Task: estimate the PBEsol result for chalcopyrite-ordered GaInAs₂.
Answer: unit cell volume 404.2 Å³ and number of formula units Z 4

Q: What does r²SCAN+SOC give for Zr2NbSb (space group P4/mmm)?
A: The unit cell volume is 84.50 Å³ and the number of atoms in the cell is 4.